{"formula": "NaNbSe2", "sg": "No. 194", "xc": "DFT (r2SCAN)", "volume of the unit cell (8 atoms) [Å³]": 162.9}
{"formula": "Y8Si3Ge5O28", "sg": "P1", "xc": "DFT (r2SCAN)", "remark": "doubtful: the cell isn't fully relaxed", "unit cell volume [Å³]": 560.7, "number of atoms in the cell": 44}
{"formula": "Y2InN3", "sg": "I4/mmm", "xc": "PET-OMAD-S (machine-learned potential)", "cell volume V (12 atoms) [Å³]": 165.5}
{"formula": "BiSbS3", "sg": "No. 8", "xc": "PBE+D3(BJ)", "unit cell volume [Å³]": 485.4, "number of atoms in the cell": 20}
{"formula": "YNi2B2C", "sg": "I4/mmm", "xc": "DFT (PBEsol)", "volume of the unit cell (Z = 2) [Å³]": 126.7}
{"formula": "NaCu2PSe4", "sg": "No. 121", "xc": "DFT (PBEsol)", "volume of the unit cell [Å³]": 350.4, "number of formula units Z": 2, "volume per atom [Å³]": 21.90}
{"formula": "Hf2Sn3S9Se", "sg": "No. 8", "xc": "rev-vdW-DF2", "volume of the conventional unit cell [Å³]": 693.1, "number of formula units Z": 2, "volume per atom [Å³]": 23.11}
{"formula": "Al2PAs", "sg": "P3m1", "xc": "DFT (r2SCAN)", "unit-cell volume [Å³]": 86.75, "number of formula units Z": 1}
{"formula": "CrFe2Ni9", "sg": "P4/mmm", "xc": "hybrid DFT (HSE06)", "volume of the unit cell (Z = 1) [Å³]": 135.8}
{"formula": "HfMoZrTiO8", "sg": "No. 3", "xc": "DFT-LDA", "volume of the conventional unit cell (Z = 1) [Å³]": 152.4}
{"formula": "Co5Ni6Pt", "sg": "No. 65", "xc": "DFT (r2SCAN)", "volume of the unit cell (Z = 2) [Å³]": 265.9}
{"formula": "MgCaSe2", "sg": "No. 160", "xc": "DFT (PBEsol)", "volume of the unit cell (hexagonal axes) [Å³]": 361.3, "number of formula units Z": 3}
{"formula": "Zr2WMo3N6", "sg": "No. 149", "xc": "DFT (PBEsol)", "cell volume (12 atoms) [Å³]": 125.6}
{"formula": "CeNi", "sg": "No. 221", "xc": "OFR2", "cell volume [Å³]": 37.81, "number of atoms in the cell": 2}
{"formula": "CaHfGe2O7", "sg": "No. 5", "xc": "DFT (r2SCAN)", "volume of the unit cell [Å³]": 292.6, "number of formula units Z": 2}
{"formula": "Nb5Ni4P4", "sg": "I4/m", "xc": "DFT (PBE)", "volume of the unit cell (Z = 2) [Å³]": 351.5}
{"formula": "Li2Ga", "sg": "No. 189", "xc": "PET-OMat-S (machine-learned potential)", "volume of the conventional unit cell [Å³]": 145.0, "number of formula units Z": 3}
{"formula": "HfZr3Se6Te2", "sg": "No. 156", "xc": "rVV10", "unit cell volume [Å³]": 327.9, "number of atoms in the cell": 12}
{"formula": "Nb2Se8I", "sg": "No. 97", "xc": "PET-OMat-S (machine-learned potential)", "conventional cell volume [Å³]": 1261, "number of formula units Z": 4}
{"formula": "YScB4", "sg": "No. 191", "xc": "DFT (r2SCAN)", "cell volume V [Å³]": 66.36, "number of formula units Z": 1}
{"formula": "AgIn2AsS2", "sg": "No. 119", "xc": "DFT (PBEsol)", "unit-cell volume (Z = 2) [Å³]": 303.6}
{"formula": "Ga3InO6", "sg": "No. 8", "xc": "WC", "unit cell volume (20 atoms) [Å³]": 231.8, "volume per atom [Å³]": 11.59}
{"formula": "LuPO4", "sg": "No. 125", "xc": "MACE-MPA-0+D3(BJ) (machine-learned potential)", "unit cell volume [Å³]": 124.6, "number of formula units Z": 2, "volume per atom [Å³]": 10.39}
{"formula": "Ag3PtSbTe4", "sg": "No. 14", "xc": "r2SCAN+rVV10", "volume of the unit cell [Å³]": 906.1, "number of formula units Z": 4, "volume per atom [Å³]": 25.17}
{"formula": "Sr5N2S2", "sg": "No. 12", "xc": "PET-OMAD-S (machine-learned potential)", "unit cell volume (Z = 2) [Å³]": 440.2}
{"formula": "YMgNS", "sg": "R-3m", "xc": "rVV10", "unit-cell volume (hexagonal axes) [Å³]": 444.0, "number of formula units Z": 6, "volume per atom [Å³]": 18.50}
{"formula": "tetragonal SrSnO3", "xc": "rigid-ion Morse (force field)", "volume of the unit cell (Z = 4) [Å³]": 267.7}
{"formula": "Rb2Ra2SO2", "sg": "No. 12", "xc": "PET-MAD-S 1.6 (machine-learned potential)", "unit cell volume (14 atoms) [Å³]": 447.5}
{"formula": "MoTaN2", "sg": "No. 187", "xc": "DFT (PBE)", "unit cell volume (4 atoms) [Å³]": 41.93}
{"formula": "Fe5Co3", "sg": "No. 139", "xc": "DFT (PBEsol)", "volume of the conventional unit cell [Å³]": 176.4, "number of atoms in the cell": 16}
{"formula": "Sc4O2SbTe", "sg": "No. 187", "xc": "DFT (r2SCAN)", "volume of the conventional unit cell [Å³]": 136.1, "number of atoms in the cell": 8}
{"formula": "MgHfN2", "sg": "No. 141", "xc": "r2SCAN+rVV10", "volume of the conventional unit cell [Å³]": 177.3, "number of formula units Z": 4}